Simulation summary

Ga₉Ir₃Sc₂ (space group Cmcm, No. 63) | DFT-r2SCAN | 3d-projected electron count per Sc site in the occupied bands 1.9 | occupied Sc 3d band centre relative to EF -2.09 eV | 5d-projected electron count per Ir site in the occupied bands 8.1 | occupied Ir 5d band centre relative to EF -3.15 eV | 4s-projected electron count per Ga site in the occupied bands 1.0 | occupied Ga 4s band centre relative to EF -7.01 eV
GaMo4Te4S4 (space group F-43m) | DFT-r2SCAN | S quadrupolar coupling magnitude 9.01 MHz | highest-frequency S NQR line 4.53 MHz
Ag₂GaInY₄ (space group R3̄m, No. 166) | DFT-r2SCAN | nearest-neighbour Y–Ga distance 3.05 angstrom | nearest-neighbour Y–Ag distance 3.10 angstrom | nearest-neighbour Y–In distance 3.20 angstrom
O₆PbSc₂Sn (space group R3, No. 146) | DFT-PBEsol | softest optical mode frequency at q = 0 (negative if unstable) 81.68 cm^-1